Compound & Space group & Method & Result \\
\hline
LaRhAuGe2 & P4/nmm, tetragonal & r²SCAN & Vzz(La) 2.72 ×10²¹ V/m²; asymmetry parameter η of the La EFG tensor 0.00; La NQCC (absolute value) 13.5 MHz; highest ν_NQR(La) 2.90 MHz \\
Mg4RhPt3 & P4/mmm, tetragonal & r²SCAN & Vzz(Rh) 1.57 ×10²¹ V/m²; asymmetry parameter η of the Rh EFG tensor 0.00 \\
xenotime-type LaPO4 & - & r²SCAN & Vzz(O) 8.76 ×10²¹ V/m²; asymmetry parameter η of the O EFG tensor 0.08; O NQCC (absolute value) 5.42 MHz; highest ν_NQR(O) 1.62 MHz \\
LaAu2InGe & P4/nmm, tetragonal & r²SCAN & Vzz(La) 5.19 ×10²¹ V/m²; asymmetry parameter η of the La EFG tensor 0.00; La NQCC (absolute value) 25.9 MHz; highest ν_NQR(La) 5.54 MHz; Vzz(In) -5.63 ×10²¹ V/m²; asymmetry parameter η of the In EFG tensor 0.00 \\
Ba2YAg5Se6 & C2/m, monoclinic & r2SCAN+rVV10 & Vzz(Ba) 2.67 ×10²¹ V/m²; asymmetry parameter η of the Ba EFG tensor 0.40; Ba NQCC (absolute value) 15.2 MHz; highest ν_NQR(Ba) 7.81 MHz; Vzz(Y) 2.37 ×10²¹ V/m²; asymmetry parameter η of the Y EFG tensor 0.38 \\
SrCa8Rh2 & C2/m, monoclinic & r²SCAN & Vzz(Sr) 1.43 ×10²¹ V/m²; asymmetry parameter η of the Sr EFG tensor 0.47; Sr NQCC (absolute value) 10.5 MHz; highest ν_NQR(Sr) 1.72 MHz; Vzz(Rh) 2.83 ×10²¹ V/m²; asymmetry parameter η of the Rh EFG tensor 0.58 \\
HfNiAu & Cmcm, orthorhombic & r²SCAN & Vzz(Ni) -2.98 ×10²¹ V/m²; asymmetry parameter η of the Ni EFG tensor 0.30 \\